| compound | space group | case | theory | remark | result |
|---|---|---|---|---|---|
| N1 Na1 O1 | P2₁/c, monoclinic | Cl_O, 4e site (0.03, 0.15, 0.86) | DD-RSH-CAM | - | E(+/0) - E_VBM 2.84 eV; E_CBM - E(+/0) 4.70 eV; E(0/-) - E_VBM 4.58 eV; E_CBM - E(0/-) 2.96 eV |
| Be2 Mg1 Te3 | Cc, monoclinic | Hᵢ | DD-RSH-CAM | - | E(+/-) - E_VBM 1.14 eV; E_CBM - E(+/-) 1.95 eV |
| o-HfO₂ | Pca2₁, orthorhombic | Sc_Hf–Sc_Hf | PBE0 | the host may rearrange around Sc_Hf–Sc_Hf(+1) | E(+/0) - E_VBM 0.91 eV |
| zinc-blende MgTe | - | Teᵢ | DD-RSH-CAM | further charges may be stable | E(3+/2+) - E_VBM 0.03 eV; E_CBM - E(3+/2+) 4.01 eV; E(2+/0) - E_VBM 0.94 eV; E_CBM - E(2+/0) 3.10 eV; E(0/2-) - E_VBM 3.47 eV; E_CBM - E(0/2-) 0.56 eV |
| K6Si2O7 | P21/c | C on O's site, site 2a at 0 0 0 | DD-RSH-CAM | - | E(2+/+) - E_VBM 2.35 eV; E_CBM - E(2+/+) 5.59 eV; E(+/0) - E_VBM 3.53 eV; E_CBM - E(+/0) 4.41 eV; E(0/-) - E_VBM 5.71 eV; E_CBM - E(0/-) 2.22 eV |
| B1 O3 P1 Sr3 | P6₃/mmc, hexagonal | Be_B | r²SCAN with HSE06 band edges | further charges may be stable | E(0/-) - E_VBM 0.43 eV; E_CBM - E(0/-) 2.48 eV |
| S1 Se2 Zn3 | Cc, monoclinic | F_S | DD-RSH-CAM | - | E(+/-) - E_VBM 2.62 eV; E_CBM - E(+/-) 0.69 eV |
| ordered In₀.₇₅Al₀.₂₅Sb | P4̄3m, cubic | Mg_Al | r²SCAN+rVV10 with HSE06 band edges | - | E(0/-) - E_VBM 0.02 eV; E_CBM - E(0/-) 0.81 eV |
| InTa(PO4)2(SO4) | Cc | Ta on In's site | DD-RSH-CAM | further charges may be stable | E(2+/+) - E_VBM 4.95 eV; E_CBM - E(2+/+) 2.61 eV |
| Rh2O3(II)-type In₂O₃ | - | Cl_O, 8d: 0.15, 0.39, 0.4 | HSE06 | - | E(+/0) - E_VBM 2.46 eV; E_CBM - E(+/0) 0.01 eV |
| Y3CuSiS7 | P63 | Cr on Cu's site | HSE06 | further charges may be stable | E(2+/+) - E_VBM 1.24 eV; E_CBM - E(2+/+) 1.51 eV; E(+/0) - E_VBM 1.81 eV; E_CBM - E(+/0) 0.94 eV |
| As2 Ca1 Zn2 | P3̄m1, trigonal | Co_Zn | r²SCAN with HSE06 band edges | - | E(0/-) - E_VBM 0.51 eV; E_CBM - E(0/-) 0.77 eV |
| La2 O5 Pd2 | P4₂/m, tetragonal | Pd_La | HSE06 | further charges may be stable | E(0/-) - E_VBM 0.65 eV; E_CBM - E(0/-) 2.22 eV |
| orthorhombic perovskite BiInO₃ | Pna2₁, orthorhombic | In_Bi | r²SCAN with HSE06 band edges | further charges may be stable | E(0/2-) - E_VBM 3.16 eV; E_CBM - E(0/2-) 1.02 eV |
| wurtzite CdTe | P63mc | interstitial Te | r²SCAN+rVV10 with HSE06 band edges | - | E(+/0) - E_VBM 0.37 eV; E_CBM - E(+/0) 1.24 eV |
| 4H-SiC | - | B_C–V_Si | r2SCAN | B_C–v_Si(0) can rearrange into a lower defect; B_C–v_Si can rearrange into a lower defect | E(3+/0) - E_VBM -0.20 eV |